DFT results

Task: estimate the r2SCAN+rVV10 with HSE06 band edges result for a H(i) center in monoclinic ZrMo2O8 (zirconium molybdenum oxide) [C2/m] (in the growth environment that most promotes this defect) (remark: further charges may be stable).
Answer: formation energy with Fermi level at valence band top (charge +1) -2.48 eV and formation energy with Fermi level at valence band top (charge 0) 0.65 eV

Task: estimate the WC result for tetragonal intermetallic Sc3TiZn4 [P4/mmm].
Answer: density of states within about 0.2 eV of the Fermi level 0.968 states/eV per atom

Task: estimate the r2SCAN+rVV10 shifted to the HSE06 gap result for monoclinic Cs3PaU2As6 (cesium protactinium uranium arsenide) [C2/m].
Answer: refractive index at 589 nm (at 4° from a) 3.41, refractive index at 589 nm (along b) 3.39 and refractive index at 589 nm (nearly perpendicular to the ab plane) 3.19

Task: estimate the DFT-LDA result for cubic BeO (beryllium oxide) [F-43m].
Answer: highest zone-centre vibration of the computed cell 934.5 cm⁻¹

Q: What does PBEsol+SOC give for rhombohedral CuGeAsTe [R3m]?
A: The resistivity rise at 300 K is 0.35 % per K, the resistivity at 77 K is 9.7 μΩ cm, the resistivity of 8nm wire along best of three axes at 300 K is 85 μΩ cm, the current weighted mean free path at 300 K is 7.1 nm, the Drude lifetime at 300 K is 13 fs and the electronic thermal conductivity by Wiedemann Franz at 300 K is 14 W/(m K).

Task: estimate the r²SCAN result for SmPtGa [Pnma].
Answer: width of hyperbolic range 0.00 eV and mean interband ε2 from 800 to 2500 nm 44

Q: What does r2SCAN+rVV10 give for trigonal Sr3Se2S [P-3m1] (T = 600 K)?
A: The median free path (heat carriers) is 16 nm, the median speed (heat carriers) is 2.2 km/s and the median lifetime (heat carriers) is 7.1 ps.

Q: What does r²SCAN give for hexagonal V2P (vanadium phosphide) [P-62m]?
A: The plasma frequency is 1.66 eV, the rms Fermi velocity is 2.13 ×10⁵ m/s, the resistivity times mean free path is 39.1 ×10⁻¹⁶ Ω m², the lowest plasma frequency is 1.31 eV, the highest plasma frequency is 2.21 eV and the resistivity times mean free path along best axis is 21.7 ×10⁻¹⁶ Ω m².

Q: What does r²SCAN give for triclinic PbBiVO5 (lead bismuth vanadium oxide) [P-1]?
A: The mean on site force constant (Pb) is 79 N/m, the mean on site force constant (Bi) is 209 N/m, the mean on site force constant (V) is 774 N/m and the mean on site force constant (O) is 193 N/m.

Q: What does r²SCAN give for Na3As-type Li3P?
A: The elastic constant (C11) is 104 GPa, the elastic constant (C12) is 21.5 GPa, the elastic constant (C13) is 3.5 GPa, the elastic constant (C33) is 108 GPa and the elastic constant (C44) is 26.0 GPa.

Task: estimate the HSE06+SOC result for conduction-band electrons in rhombohedral GaS (gallium sulfide) [R-3m].
Answer: highest power factor over relaxation time (with a coefficient of at least 100 microvolt per K, 600 K) 40 ×10¹⁰ W/(m K² s)

Task: estimate the r2SCAN with HSE06 band edges result for Te vacancy in arsenopyrite-type RuSbTe [P21/c] (remark: further charges may be stable).
Answer: unpaired electrons (charge +2) 0.00, unpaired electrons (charge +1) 1, unpaired electrons (charge 0) 0.00 and unpaired electrons (charge -2) 0.00

Q: What does r2SCAN+rVV10 give for Na3Ca3AlSb4 [P63mc]?
A: The field gradient Vzz (Na) is -1.01 ×10²¹ V/m², the field gradient's asymmetry (Na) is 0.77, the quadrupole coupling size (Na) is 2.53 MHz, the highest NQR line (Na) is 1.39 MHz, the field gradient Vzz (Ca) is 0.77 ×10²¹ V/m² and the field gradient's asymmetry (Ca) is 0.86.

Task: estimate the r²SCAN result for rhombohedral Rb2Zn3PdF12 (rubidium zinc palladium fluoride) [R-3m].
Answer: volume 15.7 Å³ per atom

Task: estimate the r²SCAN result for Sc4TiIn3 [I4/mmm].
Answer: largest spin moment within a sphere 1.89 μB

Task: estimate the r²SCAN result for Pd5CuBi2 [Pmma].
Answer: formation energy -0.18 eV per atom

Task: estimate the r²SCAN result for BaMgSiS4 [P21/m].
Answer: energy above hull 78 meV/atom, cohesive energy 4.42 eV/atom and density 3.17 g/cm³

Q: What does r²SCAN give for a-Zr-N-Si-Ni (16 at.% N, 15 at.% Si and 6 at.% Ni, balance Zr) (remark: a learned potential made the glass)?
A: The density is 6.254 g/cm³, the mean coordination is 11.183, the mean bond length is 2.941 Å and the formation energy is -0.807 eV/atom.

Q: What does r²SCAN give for chalcopyrite CuInS2 [I-42d] ((001) biaxial strain, ε∥ = +3%, ε⊥ = 0)?
A: The lowest optical phonon at the zone centre (negative if imaginary) is 70.85 cm⁻¹.

Task: estimate the r²SCAN result for cubic Sc12Co6Sb (scandium cobalt antimonide) [Im-3].
Answer: density 4.65 g/cm³, energy above competing phases 42 meV/atom, cohesive energy 4.46 eV/atom and states at Fermi level 0.50 per eV per atom

Q: What does r2SCAN+rVV10 give for orthorhombic Tl2PbBr4 (thallium lead bromide) [Pbam]?
A: The volume is 35.6 Å³ per atom.

Task: estimate the optB88-vdW result for a neutral Au vacancy in ZrAuInSn [Pmmm] (32-atom cell, from the pure elements) (remark: doubtful: it includes the strain energy of another functional's geometry).
Answer: formation energy 0.70 eV

Q: What does r²SCAN give for orthorhombic intermetallic TiAl2 [Cmmm]?
A: The unscreened plasma energy of free electrons is 3.61 eV, the least unscreened plasma energy over polarisations is 3.11 eV, the lowest plasmon is 16.77 eV, the sunlight absorbed by an opaque piece is 43 %, the daylight through a 10 nm film is 22 % and the width of hyperbolic range is 0.00 eV.

Task: estimate the r2SCAN+rVV10 with HSE06 band edges result for Pnma Rb2ZnCl4(001) on Pm-3m SrTiO3(110).
Answer: valence offset (film less substrate) -1.99 eV and conduction offset (film less substrate) 0.639 eV

Task: estimate the HSE06+SOC result for electrons in Mg2PdO4 [Cmmm].
Answer: Seebeck coefficient at 900 K (doping 1e+18 per cm³) -753 μV/K, Seebeck coefficient at 900 K (doping 1e+19 per cm³) -555 μV/K, Seebeck coefficient at 900 K (doping 1e+20 per cm³) -359 μV/K and Seebeck coefficient at 900 K (doping 1e+21 per cm³) -177 μV/K

Q: What does r2SCAN+rVV10 give for orthorhombic YCuSnTe3 (yttrium copper tin telluride) [Pnma]?
A: The electrons per atom (filled shells, Y 4d) is 2.0, the electrons per atom (filled shells, Cu 3d) is 9.8, the band centre from the valence band top (filled shells, Cu 3d) is -2.28 eV, the electrons per atom (filled shells, Sn 5s) is 1.9, the band centre from the valence band top (filled shells, Sn 5s) is -6.26 eV and the electrons per atom (filled shells, Sn 5p) is 1.7.

Q: What does r²SCAN give for tetragonal Mg2TiIr5Si2 (magnesium titanium iridium silicide) [P4/mbm]?
A: The unscreened plasma energy of free electrons is 4.13 eV, the least unscreened plasma energy over polarisations is 1.78 eV, the lowest plasmon is 20.98 eV, the sunlight absorbed by an opaque piece is 43 %, the daylight through a 10 nm film is 23 % and the width of hyperbolic range is 0.00 eV.

Task: estimate the r²SCAN result for tetragonal intermetallic PdAg3 [I4/mmm].
Answer: shear modulus 36 GPa and Young's modulus 98 GPa

Task: estimate the r²SCAN result for monoclinic NaAuS3 (sodium gold sulfide) [C2/c].
Answer: electron density of states mass 1.3 m_e, effective density of conduction states at 300 K 3.7e+19 per cm³, distance to the next conduction band 0.97 eV, hole mass 1.3 m_e, hole density of states mass 1.7 m_e and effective density of valence states at 300 K 5.4e+19 per cm³

Task: estimate the r²SCAN result for monoclinic Rb3LaPm2O6 (rubidium lanthanum promethium oxide) [C2/m] (remark: 4f levels left out).
Answer: energy above hull 1 meV/atom and density 5.71 g/cm³

Q: What does strained cells' stresses (r2SCAN) give for rhombohedral Cu3Au3Ta2Te8 (copper gold tantalum telluride) [R3m] (temperature: 600, bands: hse06, carriers: holes, doping: 19)?
A: The longitudinal modulus, as AMSET was given it is 57 GPa.

Q: What does r2SCAN with HSE06 band edges give for a Si(Al) center in wurtzite AlAs [P63mc] (in the growth environment that most promotes this defect)?
A: The formation energy with Fermi level in mid gap is 0.59 eV.